Simulation summary

With HSE06, we obtain for MoHfSi (space group Ima2) a DOS within ~0.2 eV of E_F of 0.384 states/eV per atom.

With TASK, we obtain for PdY8 (space group P-62m) (-0.8% biaxial strain parallel to (0001)) a DOS within ~0.2 eV of E_F of 1.094 states/eV per atom.

With r2SCAN, we obtain for Ga4NAs2Sb (space group R3m) a DOS within ~0.2 eV of E_F of 0.112 states/eV per atom.

Calculations on SnNi2MnSc2 (space group P-3m1) (lattice fixed to that of Sc2MnRu2Sn) with PBEsol yield a DOS within ~0.2 eV of E_F of 1.003 states/eV per atom, a spin polarization near the Fermi level of -40.29 % and a largest single-site spin moment (m_max) of 3.401 μB.

With r2SCAN, we obtain for the CoMgAs (110) surface (space group Pnma) (thickness t = 8.4 Å) (remark: doubtful) a DOS within ~0.2 eV of E_F of 0.273 states/eV per atom, a spin polarization near the Fermi level of 42.90 % and a largest single-site spin moment (m_max) of 1.605 μB.

Calculations on the AlAg2 (010) surface (space group P2_1/m) (thickness t = 7.5 Å) with PBEsol yield a DOS within ~0.2 eV of E_F of 0.283 states/eV per atom.

Calculations on TiPt2CoGe2 (space group P-6m2) with LDA yield a DOS within ~0.2 eV of E_F of 0.986 states/eV per atom, a spin polarization near the Fermi level of -1.79 % and a largest single-site spin moment (m_max) of 0.168 μB.

With v2-sregTM, we obtain for V2InN (space group P63/mmc) a DOS within ~0.2 eV of E_F of 0.738 states/eV per atom.

Calculations on AlGa2Bi2Sb5 (space group R3m) (lattice fixed to that of In2Ga2AlSb5) with r2SCAN yield a DOS within ~0.2 eV of E_F of 0.353 states/eV per atom.

Calculations on Cr7Mo (space group I4/mmm) with PBEsol yield a DOS within ~0.2 eV of E_F of 0.725 states/eV per atom, an arithmetic mean of the Voigt and Reuss shear moduli of 126.6 GPa, a polycrystalline Young's modulus (Hill) of 329.7 GPa, an elastic tensor component C11 of 432.3 GPa, an elastic tensor component C12 of 235.5 GPa and an elastic tensor component C13 of 163.5 GPa.

Calculations on VPt (space group P4/mmm) (+4.5% biaxial strain in the (100) plane, other dimensions held) with SCAN yield a DOS within ~0.2 eV of E_F of 0.652 states/eV per atom, an average band velocity magnitude at E_F of 4.757 10⁵ m/s, a strain energy per atom of 105.0 meV per atom and a ⟨σ_∥⟩ (tension positive) of 25.78 GPa.

Calculations on the InPtSr (001) surface (space group P2_13) (thickness t = 7.0 Å) with vdW-DF3-opt1 yield a DOS within ~0.2 eV of E_F of 0.442 states/eV per atom.